Simulation summary

crystal; space group; method; remark; result
AlAuSe2; Ibam; r2SCAN+rVV10; -; volume of the conventional unit cell (16 atoms) 384.2 Å³
LaGdPd6; Fm-3m; r²SCAN; -; volume of the conventional unit cell (Z = 4) 574.4 Å³
AgFr2As; Cmcm; r2SCAN+rVV10; -; volume of the conventional unit cell (16 atoms) 600.2 Å³
In2GaN3; I4/mmm; PET-OMat-S (machine-learned potential); -; volume of the conventional unit cell (12 atoms) 145.3 Å³
AuCs2I; R3m; r²SCAN; -; volume of the conventional unit cell (hexagonal axes, Z = 3) 640.8 Å³
SnGe2Si5; P3m1; HSE06; -; "volume of the conventional unit cell 178.7 Å³; number of formula units Z 1"
Ga7NP6; R3m; PET-OMat-S (machine-learned potential); -; "volume of the conventional unit cell (hexagonal axes, 42 atoms) 821.6 Å³; volume per atom 19.56 Å³"
CoRu2Sc; P4/mmm; PBEsol; -; volume of the conventional unit cell (4 atoms) 54.91 Å³
AgNaBr2; R-3m; TM; -; "volume of the conventional unit cell (hexagonal axes, 12 atoms) 292.5 Å³; volume per atom 24.37 Å³"
CuLa3O2S3; Pnma; B3LYP; -; "volume of the conventional unit cell (Z = 4) 727.9 Å³; volume per atom 20.22 Å³"
SrN6; I4/mcm; r²SCAN; -; volume of the conventional unit cell (Z = 4) 424.5 Å³
tetragonal ZrO2; -; rigid-ion Morse (force field); doubtful: this method may have relaxed the cell to another structure than the given one; volume of the conventional unit cell (6 atoms) 66.04 Å³
BiAlO3; P21/c; r2SCAN+rVV10; -; "volume of the conventional unit cell 574.0 Å³; number of formula units Z 8"
InScN2; P4/mmm; PET-MAD-S 1.6 (machine-learned potential); -; "volume of the conventional unit cell 47.93 Å³; number of formula units Z 1"
SnTaS2; P63/mmc; r²SCAN; -; "volume of the conventional unit cell 167.9 Å³; number of atoms in the cell 8"
CuPdIrTi; F-43m; PET-OMAD-S (machine-learned potential); -; "volume of the conventional unit cell 219.6 Å³; number of atoms in the cell 16"